When AgErBaS₃ (space group C2/m, monoclinic) is calculated with r2SCAN meta-GGA, the heat capacity C_v at 50 K is 57.0 J/(mol K), the heat capacity C_v at 100 K is 100.8 J/(mol K), the heat capacity C_v at 200 K is 133.2 J/(mol K), the heat capacity C_v at 298 K is 141.6 J/(mol K), the heat capacity C_v at 600 K is 147.6 J/(mol K) and the heat capacity C_v at 1000 K is 148.8 J/(mol K).
When Ca2Pt6GaB (space group R-3m) is calculated with r2SCAN meta-GGA, the E_hull is 45 meV per atom, the E_coh is 5.55 eV/atom, the Fermi-level density of states is 0.38 per eV per atom, the bare electronic specific heat coefficient γ is 8.9 mJ/(mol K²), the mass density is 12.51 g/cm^3 and the formation enthalpy with spin-orbit coupling is -0.782 eV/atom.
When Al₈Cu₄Dy (space group I4/mmm, tetragonal) is calculated with r2SCAN meta-GGA, the E_hull is 0.0 meV per atom, the Fermi-level density of states is 0.25 per eV per atom, the bare electronic specific heat coefficient γ is 7.7 mJ/(mol K²) and the mass density is 5.41 g/cm^3.
When Li2O2 (space group C2/m) is calculated with r2SCAN meta-GGA, the vibrational entropy S_vib at T = 50 K is 1.2 J/(mol K), the vibrational entropy S_vib at T = 100 K is 8.8 J/(mol K), the vibrational entropy S_vib at T = 200 K is 33.6 J/(mol K), the vibrational entropy S_vib at T = 298 K is 58.8 J/(mol K), the vibrational entropy S_vib at T = 600 K is 116.4 J/(mol K) and the vibrational entropy S_vib at T = 1000 K is 164.4 J/(mol K). Experimentally, Li2O2 (P63/mmc) has a standard entropy of 56.48 J/(mol K) (298 K).
When Bi₂Pd₄Hf₃Sb₂ (space group I4̄2m, tetragonal) is calculated with r2SCAN meta-GGA, the heat capacity C_v at 50 K is 108 J/(mol K), the heat capacity C_v at 100 K is 205 J/(mol K), the heat capacity C_v at 200 K is 253 J/(mol K), the heat capacity C_v at 298 K is 265 J/(mol K), the heat capacity C_v at 600 K is 272 J/(mol K) and the heat capacity C_v at 1000 K is 274 J/(mol K).
When NbGe₂ (space group I4/mmm, tetragonal) is calculated with PET-OMAD-S (machine-learned potential), the lowest optical phonon frequency at Γ (imaginary shown as negative) is 160.0 cm-1, the coefficient of linear expansion at room temperature averaged over the three principal axes is 10.79 ppm/K, the linear thermal expansivity normal to the c-axis at room temperature is 8.206 ppm/K, the linear thermal expansion coefficient parallel to the c axis at room temperature is 15.97 ppm/K, the mean Gruneisen parameter ⟨γ⟩ (300 K) is 1.820 and the isobaric heat capacity at room temperature is 72.09 J/(mol K).
We ran PBEsol+DMFT on Ni₅Zn (space group P6/mmm, hexagonal) and found that its Sommerfeld parameter γ is 81.12 mJ/(mol K²).
When SrMg3Ge2 (space group Pn-3m) is calculated with DFT (PBEsol), the coefficient of linear expansion at room temperature averaged over the three principal axes is 19.77 ppm/K, the mean Gruneisen parameter ⟨γ⟩ (300 K) is 1.607, the isobaric heat capacity at room temperature is 147.30 J/(mol K) and the S(298.15 K) is 225.24 J/(mol K).
We ran r2SCAN meta-GGA on SrSiB₂O₆ (space group R3̄, rhombohedral) and found that its vibrational entropy S_vib at T = 50 K is 7 J/(mol K), its vibrational entropy S_vib at T = 100 K is 28 J/(mol K), its vibrational entropy S_vib at T = 200 K is 79 J/(mol K), its vibrational entropy S_vib at T = 298 K is 129 J/(mol K), its vibrational entropy S_vib at T = 600 K is 254 J/(mol K) and its vibrational entropy S_vib at T = 1000 K is 366 J/(mol K).
When Ga₁₂Ni₆Ba (space group R3̄m, rhombohedral) is calculated with r2SCAN meta-GGA, the E_hull is 96 meV per atom, the E_coh is 3.72 eV/atom, the Fermi-level density of states is 0.32 per eV per atom, the bare electronic specific heat coefficient γ is 14.2 mJ/(mol K²) and the mass density is 7.46 g/cm^3.
We ran PBEsol, harmonic, at constant volume on Zn₃Rh₄Ge (space group P4/mmm, tetragonal) (element: Zn) and found that its vibrational heat capacity at 298 K from PBEsol harmonic phonon calculations is 187.2 J/(mol K).
We ran r2SCAN meta-GGA on CoTi₅ (space group Cmcm, orthorhombic) and found that its E_hull is 93 meV per atom, its E_coh is 4.73 eV/atom, its Fermi-level density of states is 1.09 per eV per atom, its bare electronic specific heat coefficient γ is 15.48 mJ/(mol K²) and its mass density is 5.19 g/cm^3.
We ran PBEsol+DMFT on AuFeY₂ (space group P4/mmm, tetragonal) (+1.5% biaxial strain in (001), no Poisson relaxation) and found that its Sommerfeld parameter γ is 16.300 mJ/(mol K²).
We ran r2SCAN+rVV10 on orthorhombic antiperovskite Sr₃SiO and found that its vibrational entropy S_vib at T = 50 K is 22.5 J/(mol K), its vibrational entropy S_vib at T = 100 K is 63.5 J/(mol K), its vibrational entropy S_vib at T = 200 K is 130.0 J/(mol K), its vibrational entropy S_vib at T = 298 K is 175.0 J/(mol K), its vibrational entropy S_vib at T = 600 K is 259.0 J/(mol K) and its vibrational entropy S_vib at T = 1000 K is 322.0 J/(mol K).
When AgPd₄V (space group Pmmm, orthorhombic) is calculated with r2SCAN meta-GGA, the E_hull is 31 meV per atom, the E_coh is 4.17 eV/atom, the Fermi-level density of states is 0.61 per eV per atom, the bare electronic specific heat coefficient γ is 8.58 mJ/(mol K²) and the mass density is 10.76 g/cm^3.
We ran r2SCAN+rVV10 on Bi₂SbTe (space group R3̄m, rhombohedral) and found that its E_hull is 84 meV per atom, its E_coh is 2.64 eV/atom, its Fermi-level density of states is 0.73 per eV per atom, its bare electronic specific heat coefficient γ is 6.88 mJ/(mol K²), its mass density is 8.57 g/cm^3 and its formation enthalpy with spin-orbit coupling is -0.037 eV/atom.
When Fe₂ZrSi₂ (space group I4/mmm, tetragonal) is calculated with r2SCAN meta-GGA, the E_hull is 0.0 meV per atom, the E_coh is 5.43 eV/atom, the Fermi-level density of states is 0.26 per eV per atom, the bare electronic specific heat coefficient γ is 3.05 mJ/(mol K²) and the mass density is 6.03 g/cm^3.
We ran PBEsol+DMFT on Ni₂BaP₂ (space group I4/mmm, tetragonal) (at 3 gigapascals) and found that its Sommerfeld parameter γ is 8.765 mJ/(mol K²).
We ran PBEsol+DMFT on Heusler AlCo₂Nb (+1.6% biaxial strain in (001), no Poisson relaxation) and found that its Sommerfeld parameter γ is 30.076 mJ/(mol K²).
When Ba2Zn2Ga (space group C2/m) is calculated with r2SCAN meta-GGA, the E_hull is 49 meV per atom, the E_coh is 2.26 eV/atom, the Fermi-level density of states is 0.76 per eV per atom, the bare electronic specific heat coefficient γ is 8.95 mJ/(mol K²) and the mass density is 5.36 g/cm^3.
When a (100) slab of Cu₂Co₅ (space group Immm, orthorhombic) (slab thickness = 3.7 Å) is calculated with PBEsol+DMFT, the Sommerfeld parameter γ is 302.89 mJ/(mol K²).
We ran r2SCAN meta-GGA on BaOHCl (space group Pnma, orthorhombic) and found that its heat capacity C_v at 50 K is 26.4 J/(mol K), its heat capacity C_v at 100 K is 50.4 J/(mol K), its heat capacity C_v at 200 K is 69.6 J/(mol K), its heat capacity C_v at 298 K is 78.0 J/(mol K), its heat capacity C_v at 600 K is 87.2 J/(mol K) and its heat capacity C_v at 1000 K is 90.8 J/(mol K).
When a-C₀.₃₈H₀.₂₄B₀.₂N₀.₁₈ (density 3.118 g/cm³) is calculated with r2SCAN+rVV10 (remark: a learned potential made the glass; the glass is under strong stress), the vibrational entropy at room temperature is 0.419 k_B per atom and the ZPVE is 211 meV per atom.
We ran a learned potential, harmonic, at constant volume, without any electrons' part, on a structure that the potential relaxed and DFT didn't on Zr₅Te₄ (space group I4/m, tetragonal) and found that its lattice specific heat C_v at 298 K (harmonic phonons, ML potential) is 214.2 J/(mol K).